First-principles data

1. η2-CuAl: r2SCAN (remark: metallic, and in good metals electrons carry most of the heat) electronic thermal conductivity by Wiedemann Franz at 300 K 150 W/(m K), bulk over shear modulus 1.61, longitudinal sound speed 6.50 km/s, transverse sound speed 3.79 km/s, mean sound speed 4.20 km/s, Debye temperature 523 K, minimum lattice thermal conductivity 1.4 W/(m K)